Formula, Space group, Method, Result
rock-salt potassium bromide, -, DFT-LDA, unit cell volume 258.5 Å³; number of atoms in the cell 8
Gd4P3Sb, Cmmm, GGA-PBEsol, unit cell volume 387.2 Å³; number of formula units Z 2
CeTcB2, Pnma, r²SCAN, unit cell volume 207.5 Å³; number of formula units Z 4
LuGaSn2, P4/nmm, PET-OMAD-S (machine-learned potential), unit cell volume (8 atoms) 179.5 Å³; volume per atom 22.44 Å³
AlMo3, Immm, EAM (force field), unit cell volume 129.0 Å³; number of formula units Z 2
Bi2O3(SeO4), P21/c, r2SCAN+rVV10, unit cell volume 534.8 Å³; number of atoms in the cell 40
lanthanum stannate (La2Sn2O7), Fd-3m, r²SCAN, unit cell volume (Z = 8) 1235 Å³; volume per atom 14.03 Å³
AlBN2, P-4m2, LAK, unit cell volume 64.84 Å³; number of formula units Z 2